manganese aluminum (Pm-3m, no. 221)
functional: HSE06 hybrid DFT
remark: another spin order may be lower
net moment: 3.69 μB/formula unit

TaMnFeAl (F-43m)
functional: r2SCAN meta-GGA
net moment: 4.91 μB/formula unit

LaSrNaBr<sub>6</sub> (P3, no. 143)
functional: HSE06 hybrid DFT
net moment: 0.00 μB/formula unit

AlZnRbF<sub>6</sub> (Pnma, no. 62)
functional: r2SCAN+rVV10
net moment: 0.00 μB/formula unit

LiGeSbSe<sub>3</sub> (P3m1, no. 156)
functional: r2SCAN+rVV10
net moment: 0.00 μB/formula unit

Cu<sub>5</sub>Te<sub>2</sub>F (I-4c2, no. 120)
functional: r2SCAN+rVV10
net moment: 0.00 μB/formula unit

VTiO<sub>4</sub> (Pmn2<sub>1</sub>, no. 31)
functional: DFT-LDA
net moment: 1.01 μB/formula unit

GaLi<sub>2</sub> (Cmcm, no. 63)
functional: DFT (PBE)
net moment: 0.00 μB/formula unit

MnCo2Si3 (Cmmm)
functional: r2SCAN meta-GGA
net moment: 1.16 μB/formula unit

CuAsTe (Pnma)
functional: HSE06 hybrid DFT
net moment: 0.00 μB/formula unit

CaCl2 (Pca21)
functional: r2SCAN+rVV10
net moment: 0.00 μB/formula unit

trimanganese tellurate (R-3, no. 148)
functional: DFT (PBEsol)
remark: not the ground state
net moment: 14.98 μB/formula unit

Ta<sub>2</sub>S<sub>5</sub> (Pm, no. 6)
functional: r2SCAN+rVV10
net moment: 0.00 μB/formula unit

Cu5Pd2O8 (C2/m)
functional: r2SCAN meta-GGA
net moment: 1.00 μB/formula unit

YGG garnet
functional: r2SCAN meta-GGA
net moment: 0.00 μB/formula unit

Ca4FeMnNiC5 (Cm)
functional: MGGAC
remark: another spin order may be lower
net moment: 4.42 μB/formula unit

beryllium polyphosphate (Aea2, no. 41)
functional: r2SCAN+rVV10
net moment: 0.00 μB/formula unit

Au<sub>9</sub>MnNb<sub>2</sub> (P4/mmm, no. 123)
functional: r2SCAN meta-GGA
remark: another spin order may be lower
net moment: 9.38 μB/formula unit

HfRb<sub>2</sub>S<sub>3</sub> (C2/m, no. 12)
functional: r2SCAN meta-GGA
net moment: 0.00 μB/formula unit

AuPt<sub>2</sub>Sb<sub>2</sub>Te<sub>4</sub> (P-3m1, no. 164)
functional: r2SCAN+rVV10
net moment: 0.00 μB/formula unit

PbZn<sub>16</sub>Si<sub>16</sub>Sb<sub>31</sub> (C2, no. 5)
functional: HSEsol
net moment: 0.00 μB/formula unit

CrGa<sub>2</sub>N<sub>3</sub> (C2/m, no. 12)
functional: r2SCAN meta-GGA
net moment: 0.00 μB/formula unit

ZrCo<sub>2</sub>Ge (Fm-3m, no. 225)
functional: r2SCAN meta-GGA
net moment: 2.0 μB/formula unit

Pt<sub>8</sub>Ta (I4/mmm, no. 139)
functional: r2SCAN meta-GGA
net moment: 0.00 μB/formula unit